DFT results

compound & symmetry & method & result \\
\hline
CaGa3Ge & Cm & HSE06 & calculated E$_g$ 0.0 eV \\
rhombohedral SrGe$_6$ & #166 & r²SCAN+rVV10 & net magnetization 0.0 μ_B/atom \\
triclinic C$_6$H$_5$NO$_5$S & #2 & r²SCAN+rVV10 & shear modulus 10.9 GPa; Young's modulus 28.2 GPa; Poisson coefficient 0.29; ρ$_{calc}$ 1.89 g cm⁻³; B 18.9 GPa; universal anisotropy index (5G_V/G$_R$ + K$_V$/K$_R$ − 6) 4.3 \\
cubic Cs$_2$AgAmI$_6$ & #225 & r²SCAN+rVV10 & formation energy per atom -1.3 eV/atom \\